Computed values

formula & space group & theory & absorption cross section per unit volume of a small sphere in water from 400 to 700 nm [μm²/μm³] & absorption cross section per unit volume of a small sphere in water from 700 to 1350 nm [μm²/μm³] \\
\hline
Ir4MgLa2Si3 & P-4m2 & DFT-r2SCAN & 14 & 5.5 \\
Ba2IrO3 & Immm & DFT-r2SCAN & 18 & 6.8 \\
Ga3Y8Te4S & R-3m & r2SCAN+rVV10 & 17 & 10 \\
CaInSb & Cmcm & r2SCAN+rVV10 & 6.9 & 1.7 \\
Ba2Pd6GeTe & C2/m & DFT-r2SCAN & 19 & 6.9 \\
LaYMgIn & F-43m & DFT-r2SCAN & 15 & 4.3 \\
Sn2Ni4Sm & I4/mcm & DFT-r2SCAN & 17 & 6.2 \\
InMg2Ba & P4/nmm & DFT-r2SCAN & 24 & 5.1 \\
TaTi5N6 & C2/m & DFT-r2SCAN & 50 & 1.1 \\
GaIr4Sr2Ge3 & P-4m2 & DFT-r2SCAN & 19 & 5.6 \\
La2RuIrIn4 & Amm2 & DFT-r2SCAN & 13 & 5.8 \\
Zn7Ag5Ca & Imm2 & DFT-r2SCAN & 18 & 1.5 \\
CrSr3N3 & P63/m & DFT-r2SCAN & 13 & 4.6 \\
HgCsTe2 & Cccm & r2SCAN+rVV10 & 11 & 5.8 \\
Ru2As3 & C2/m & DFT-r2SCAN & 9.0 & 3.9 \\
ZnAu2Ag & Immm & DFT-r2SCAN & 26 & 1.8 \\
CaBe2Ge2-type Ir2GdSi2 & - & DFT-r2SCAN & 17 & 6.3 \\
Cu5Pt2 & C2/c & DFT-r2SCAN & 18 & 4.0 \\
Pt9Hf2Mg & P4/mmm & DFT-r2SCAN & 7.7 & 3.3 \\
Zr4CaS8 & C2/m & DFT-r2SCAN & 8.0 & 13 \\
Ga2ZnLa8 & C2/m & DFT-r2SCAN & 14 & 3.7 \\
AlTmGe & Cmcm & DFT-r2SCAN & 11 & 4.4 \\
Ga5Ag3Ba2 & P-4m2 & DFT-r2SCAN & 18 & 5.2 \\
CuAgAu4Zn2 & R-3m & DFT-r2SCAN & 28 & 0.59 \\